In the lab, NiS2 (vaesite, Pa-3) shows a density of 4.435 g/cm³ (298 K, X-ray cell volume). With r²SCAN, we obtain for NiS2 (Pnnm) a calculated density of 4.35 g cm⁻³, a formation energy ΔEcp relative to the most competing phases of 8 meV per atom and a cohesion energy of 3.94 eV atom⁻¹.
Calculations on Na5TlSe4 (#5) with r²SCAN yield a calculated density of 3.76 g cm⁻³ and a cohesion energy of 2.78 eV atom⁻¹.
With r²SCAN, we obtain for RuSi4P4 (P21) a calculated density of 3.68 g cm⁻³, a formation energy ΔEcp relative to the most competing phases of 86 meV per atom and a cohesion energy of 4.60 eV atom⁻¹.
Calculations on ReTcO5Cl (#129) with r2SCAN+rVV10 yield a calculated density of 5.43 g cm⁻³, a formation energy ΔEcp relative to the most competing phases of 69 meV per atom, a cohesion energy of 5.29 eV atom⁻¹ and a density of states at the Fermi energy of 0.23 per eV per atom.
With r2SCAN+rVV10, we obtain for Na2Li2CaP2 (R-3m) a calculated density of 1.99 g cm⁻³, a formation energy ΔEcp relative to the most competing phases of 27 meV per atom and a cohesion energy of 2.94 eV atom⁻¹.
Calculations on BaMnIrO6 (#46) with r2SCAN+U yield a calculated density of 6.58 g cm⁻³ and a density of states at the Fermi energy of 0.31 per eV per atom.
With GGA-PBEsol, we obtain for PdPb (#221) a calculated density of 13.06 g cm⁻³ and a density of states at the Fermi energy of 0.45 per eV per atom.
When IrSbAs (P21/c) is measured, the density is 11.04 g/cm³ (arsenopyrite, 298 K). Calculations on IrSbAs (#14) with r²SCAN yield a calculated density of 10.81 g cm⁻³, a formation energy ΔEcp relative to the most competing phases of -30 meV per atom and a cohesion energy of 4.70 eV atom⁻¹.
With rev-vdW-DF2, we obtain for CNI (R3m) a calculated density of 3.34 g cm⁻³.
With r²SCAN, we obtain for Mn4Fe4N (#139) a calculated density of 6.89 g cm⁻³, a formation energy ΔEcp relative to the most competing phases of 207 meV per atom, a cohesion energy of 4.01 eV atom⁻¹ and a density of states at the Fermi energy of 0.35 per eV per atom.
With LDA, we obtain for Rb2WO4 (#12) a calculated density of 5.29 g cm⁻³.
Calculations on FeNiPdPt (#131) with r²SCAN yield a calculated density of 12.90 g cm⁻³, a formation energy ΔEcp relative to the most competing phases of 17 meV per atom, a cohesion energy of 4.99 eV atom⁻¹ and a density of states at the Fermi energy of 0.59 per eV per atom.
Calculations on Th2PoTe (P4/mmm) with r2SCAN+rVV10 yield a calculated density of 11.30 g cm⁻³ and a cohesion energy of 5.52 eV atom⁻¹.
Calculations on Fe2NbIn (Fm-3m) with r2SCAN+rVV10 yield a calculated density of 8.80 g cm⁻³, a formation energy ΔEcp relative to the most competing phases of 83 meV per atom, a cohesion energy of 4.80 eV atom⁻¹ and a density of states at the Fermi energy of 0.36 per eV per atom.
Calculations on Ba3Fe2O6 (#2) with r2SCAN+U yield a calculated density of 4.92 g cm⁻³ and a formation energy ΔEcp relative to the most competing phases of 95 meV per atom.
Experiment gives unstrained GaAs (F-43m) a density of 5.32 g/cm³ (semi-insulating). Calculations on GaAs (biaxial ε∥ = -3%, (001) plane) with GGA-PBEsol yield a calculated density of 5.474 g cm⁻³, a mean NN distance of 2.426 angstrom, a shortest Ga–neighbor distance in the first coordination shell of 2.426 angstrom, a d_max from Ga to its first coordination shell of 2.426 angstrom and an out-of-plane strain normal to (001) of 2.688 %.
Calculations on Gd2OBr2 (#164) with r2SCAN+rVV10 yield a calculated density of 7.17 g cm⁻³, a formation energy ΔEcp relative to the most competing phases of 173 meV per atom, a cohesion energy of 5.23 eV atom⁻¹ and a density of states at the Fermi energy of 0.08 per eV per atom.
With r²SCAN, we obtain for double perovskite La2MgSnO6 a calculated density of 6.61 g cm⁻³, a formation energy ΔEcp relative to the most competing phases of -13 meV per atom and a cohesion energy of 6.06 eV atom⁻¹.
With r²SCAN, we obtain for Li2In3 (#83) a calculated density of 5.62 g cm⁻³, a cohesion energy of 2.35 eV atom⁻¹ and a density of states at the Fermi energy of 0.30 per eV per atom.
With r2SCAN+rVV10, we obtain for Ba2HfS4 (#139) a calculated density of 5.06 g cm⁻³, a formation energy ΔEcp relative to the most competing phases of -10 meV per atom and a cohesion energy of 5.61 eV atom⁻¹.
Calculations on DySCl (Pmmn) with r2SCAN+D4 yield a calculated density of 4.77 g cm⁻³ and a formation energy ΔEcp relative to the most competing phases of 15 meV per atom.
With r2SCAN+rVV10, we obtain for Zr2RuI2 (#166) a calculated density of 6.59 g cm⁻³, a cohesion energy of 5.01 eV atom⁻¹ and a density of states at the Fermi energy of 0.27 per eV per atom.
With r²SCAN, we obtain for Be2TiO4 (#43) a calculated density of 3.68 g cm⁻³ and a cohesion energy of 6.40 eV atom⁻¹.
Calculations on Si3P2 (#74) with r²SCAN yield a calculated density of 2.16 g cm⁻³ and a cohesion energy of 4.26 eV atom⁻¹.
Calculations on Ag4O3 (#12) with r²SCAN yield a calculated density of 7.07 g cm⁻³, a formation energy ΔEcp relative to the most competing phases of 18 meV per atom, a cohesion energy of 2.99 eV atom⁻¹ and a density of states at the Fermi energy of 0.28 per eV per atom.
With r2SCAN+rVV10, we obtain for Tl3CdSbO5 (#2) a calculated density of 8.66 g cm⁻³ and a cohesion energy of 3.71 eV atom⁻¹.
With r²SCAN, we obtain for La2MnAs2S (#63) a calculated density of 5.54 g cm⁻³, a cohesion energy of 4.85 eV atom⁻¹ and a density of states at the Fermi energy of 0.02 per eV per atom.
With GGA-PBE, we obtain for Ca2Mn2NiSb4 (#99) a calculated density of 5.83 g cm⁻³, a formation energy ΔEcp relative to the most competing phases of 42 meV per atom, a cohesion energy of 3.45 eV atom⁻¹ and a density of states at the Fermi energy of 0.48 per eV per atom.
Calculations on RbSbAsF7 (#4) with r2SCAN+D3 yield a calculated density of 3.86 g cm⁻³ and a formation energy ΔEcp relative to the most competing phases of 32 meV per atom.
Calculations on NiGe (#129) with r²SCAN yield a calculated density of 8.41 g cm⁻³, a formation energy ΔEcp relative to the most competing phases of 122 meV per atom, a cohesion energy of 4.41 eV atom⁻¹ and a density of states at the Fermi energy of 0.29 per eV per atom.
When CdFe2O4 (Fd-3m) is measured, the density is 5.898 g/cm³ (cubic spinel, ceramic, 298 K, X-ray density). Calculations on spinel CdFe2O4 (Fd-3m) with r²SCAN yield a calculated density of 5.79 g cm⁻³, a formation energy ΔEcp relative to the most competing phases of 46 meV per atom and a cohesion energy of 4.63 eV atom⁻¹.
With r²SCAN, we obtain for LiNi4ZnGe2 (R-3m) a calculated density of 8.16 g cm⁻³, a cohesion energy of 3.95 eV atom⁻¹ and a density of states at the Fermi energy of 0.48 per eV per atom.